DFT results

optB88-vdW run on Hf4TaSe10 (hafnium tantalum selenide) [P-3m1], Hf-site Bi (Bi_Hf) (site 1 of 2), 6.25% Bi finished: DOS within ~0.4 eV of EF = 0.255 states/eV per atom
SCAN+rVV10 run on intermetallic Mo9PtNiCu [P4mm] finished: DOS within ~0.4 eV of EF = 0.717 states/eV per atom
DFT-PBEsol run on Sr4Pd3PtAs4 (strontium palladium platinum arsenide) [C2] finished: DOS within ~0.4 eV of EF = 0.424 states/eV per atom, Voigt–Reuss–Hill shear modulus = 33.90 GPa, E_VRH = 88.96 GPa, highest Γ-point phonon frequency of the simulation cell = 223.1 cm-1, ΔE_mix vs. I41md SrPtAs and I41md SrPdAs = -1.453 meV atom⁻¹, isotropic Poisson ratio (VRH) = 0.312
BEEF-vdW run on Ti4NbC4 [I4/m] finished: DOS within ~0.4 eV of EF = 0.391 states/eV per atom